DFT results

crystal; symmetry; method; Pugh's ratio B/G; vl [km/s]; transverse acoustic velocity [km/s]; average sound speed v_avg [km/s]; Debye temperature TD [K]; minimum lattice thermal conductivity κ_min [W m-1 K-1]
CaCTeO5; Pbca; r2SCAN meta-GGA; 1.89; 5.00; 2.79; 3.10; 395; 1.1